Computed values

When trigonal ZrTi3Sb2As2 in P3m1, No. 156 is calculated with r²SCAN, the theoretical band gap is 0.0 eV.
We ran GW (G0W0@r2SCAN) on rhombohedral Ba2La2CoTe2O12 in R-3, No. 148 and found that its theoretical band gap is 3.5 eV.
When triclinic Mg9V10O24 in P-1, No. 2 is calculated with HSE, the theoretical band gap is 2.2 eV.
We ran HSE on hexagonal lithium nitride in P63/m, No. 176 and found that its theoretical band gap is 0.2 eV. Experimentally, Li3N (P6/mmm) has a band gap of 2.2 eV (300 K).
We ran GGA-PBEsol on tetragonal TaTiW2 in P4/mmm, No. 123 and found that its theoretical band gap is 0.0 eV.
We ran r²SCAN on cubic Cs4BiPa3O12 in Im-3m, No. 229 and found that its theoretical band gap is 1.4 eV.
When trigonal BaMgBe2(BO3)2F2 in P-3c1, No. 165 is calculated with HSE, the theoretical band gap is 8.2 eV.
When orthorhombic Au8In2Sn in Immm, No. 71 is calculated with HSE, the theoretical band gap is 0.0 eV.
We ran r2SCAN+rVV10 on monoclinic gallium(III) telluride in C2/m, No. 12 (no spin) and found that its theoretical band gap is 0.0 eV. In the lab, Ga2Te3 (F-43m) shows a band gap of 1.1 eV (298 K).
When triclinic Ti4CoNi3 in P-1, No. 2 (P-1 order with 50% unlike pairs) is calculated with HSE, the theoretical band gap is 0.0 eV.
When orthorhombic Pb15TiO17 in Pmm2, No. 25 is calculated with DD-RSH-CAM with spin-orbit coupling, the theoretical band gap is 2.2 eV.